First-principles data

monoclinic zirconium(IV) oxide, V_{Zr}-Hf_{Zr} complex
functional: HSE
remark: the host may rearrange around Hf_Zr–v_Zr(-1); Hf_Zr–v_Zr can rearrange into a lower defect
metastable transition level above valence band (-1/-2): 2.11 eV
metastable transition level below conduction band (-1/-2): 3.10 eV

h-BN (space group P63/mmc), C on N's site next to interstitial H
functional: r²SCAN
remark: C_N–H_i(-2) is lower with its parts further apart
metastable transition level above valence band (-1/-2): 3.66 eV

wurtzite gallium mononitride (space group P63mc, no. 186), V_{N}-Al_{Ga} complex
functional: HSE
metastable transition level above valence band (+3/+2): 0.61 eV
metastable transition level below conduction band (+3/+2): 2.58 eV
metastable transition level above valence band (+2/+1): 0.44 eV
metastable transition level below conduction band (+2/+1): 2.76 eV

indium gallium zinc oxide (space group P2/m, no. 10), V_{O}-V_{In} complex, an ordered alloy
functional: HSE
metastable transition level above valence band (+1/0): 0.40 eV
metastable transition level below conduction band (+1/0): 2.58 eV